Calculated properties

zirconium niobium antimonide (ZrNbSb) in I4/mmm, tetragonal | DFT (PBEsol) | magnetic moment per formula unit: 0.00 μB
CeRh2Ga2 in P4/nmm | DFT (PBE) | magnetic moment: 0.78 μB/formula unit